First-principles data

We ran r2SCAN on KTl(SH)2 in I4/m and found that its H–S nearest-neighbor distance is 1.35 Å, its Tl–S nearest-neighbor distance is 3.17 Å and its K–S nearest-neighbor distance is 3.24 Å.

We ran r²SCAN+rVV10 on CsUTaS6 in P312 and found that its Ta–S nearest-neighbor distance is 2.44 Å, its U–S nearest-neighbor distance is 2.54 Å and its Cs–S nearest-neighbor distance is 3.48 Å.

We ran r²SCAN+rVV10 on C4H5ErN2O7S in P21/c and found that its O–S nearest-neighbor distance is 1.46 Å and its Er–O nearest-neighbor distance is 2.25 Å.

When TaV6Mo2 in C2/m is calculated with r2SCAN, the V–Mo nearest-neighbor distance is 2.58 Å, the V–V nearest-neighbor distance is 2.59 Å and the Ta–V nearest-neighbor distance is 2.72 Å.

When YbHg2 in P6/mmm is calculated with r2SCAN, the Hg–Hg nearest-neighbor distance is 2.83 Å and the Yb–Hg nearest-neighbor distance is 3.33 Å.

When Ni2CrV3(PO4)6 in P1 is calculated with r²SCAN+U, the P–O nearest-neighbor distance is 1.50 Å, the V–O nearest-neighbor distance is 1.85 Å, the Cr–O nearest-neighbor distance is 1.92 Å and the Ni–O nearest-neighbor distance is 2.10 Å.

When YMgGa3 in I-4m2 is calculated with r2SCAN, the Ga–Ga nearest-neighbor distance is 2.42 Å, the Mg–Ga nearest-neighbor distance is 2.65 Å and the Y–Ga nearest-neighbor distance is 3.18 Å.

We ran r²SCAN+rVV10 on CaSbTe2F in P4/nmm and found that its Ca–F nearest-neighbor distance is 2.42 Å and its Sb–Te nearest-neighbor distance is 2.76 Å.

When SrMgNiGe2 in I-4m2 is calculated with r2SCAN, the Mg–Ge nearest-neighbor distance is 2.57 Å, the Ni–Ge nearest-neighbor distance is 2.57 Å and the Sr–Ge nearest-neighbor distance is 3.28 Å.

We ran r2SCAN on Sc2Pd9Sb in P4/mmm and found that its Sc–Pd nearest-neighbor distance is 2.78 Å, its Pd–Pd nearest-neighbor distance is 2.80 Å and its Pd–Sb nearest-neighbor distance is 2.82 Å.

When WO2Br2 in Cc is calculated with r²SCAN+rVV10, the W–O nearest-neighbor distance is 1.76 Å and the W–Br nearest-neighbor distance is 2.46 Å.

When CdSn2Cl6 in C2/m is calculated with r²SCAN+rVV10, the Cd–Cl nearest-neighbor distance is 2.63 Å and the Sn–Cl nearest-neighbor distance is 2.65 Å.

When CaAg11Al in C2/m is calculated with r2SCAN, the Ag–Al nearest-neighbor distance is 2.66 Å, the Ag–Ag nearest-neighbor distance is 2.70 Å and the Ca–Ag nearest-neighbor distance is 3.34 Å.

When Hf2RhPt in Cmcm is calculated with r2SCAN, the Hf–Pt nearest-neighbor distance is 2.72 Å and the Hf–Rh nearest-neighbor distance is 2.75 Å.

When Cr2Te3 in R-3 is calculated with r²SCAN+rVV10, the Cr–Te nearest-neighbor distance is 2.72 Å.

When BaAcAlS4 in P2_1/m is calculated with r²SCAN+rVV10, the Al–S nearest-neighbor distance is 2.23 Å, the Ac–S nearest-neighbor distance is 2.99 Å and the Ba–S nearest-neighbor distance is 3.15 Å.

We ran r2SCAN on CsCl-type ScRu and found that its Sc–Ru nearest-neighbor distance is 2.77 Å.

We ran r²SCAN+rVV10 on CsTlSnCl6 in P312 and found that its Sn–Cl nearest-neighbor distance is 2.45 Å, its Tl–Cl nearest-neighbor distance is 3.17 Å and its Cs–Cl nearest-neighbor distance is 3.43 Å.

We ran r2SCAN on Li3Dy2ErSe6 in C2/m and found that its Er–Se nearest-neighbor distance is 2.83 Å, its Li–Se nearest-neighbor distance is 2.83 Å and its Dy–Se nearest-neighbor distance is 2.85 Å.

When Sr3Ag7Zn2 in R-3m is calculated with r2SCAN, the Ag–Zn nearest-neighbor distance is 2.68 Å, the Ag–Ag nearest-neighbor distance is 2.90 Å, the Sr–Zn nearest-neighbor distance is 3.36 Å and the Sr–Ag nearest-neighbor distance is 3.39 Å.

When Zr2Pd2Zn in P4/mbm is calculated with r2SCAN, the Zr–Pd nearest-neighbor distance is 2.66 Å and the Pd–Zn nearest-neighbor distance is 2.89 Å.

We ran r²SCAN+rVV10 on RbAg2Zn2Br7 in R32 and found that its Zn–Br nearest-neighbor distance is 2.40 Å, its Ag–Br nearest-neighbor distance is 2.60 Å and its Rb–Br nearest-neighbor distance is 3.38 Å.

We ran r2SCAN on FePt5 in Cmmm and found that its Fe–Pt nearest-neighbor distance is 2.69 Å and its Pt–Pt nearest-neighbor distance is 2.71 Å.

We ran r²SCAN+rVV10 on BiCuO2 in P21/m and found that its Cu–O nearest-neighbor distance is 1.82 Å and its Bi–O nearest-neighbor distance is 2.16 Å.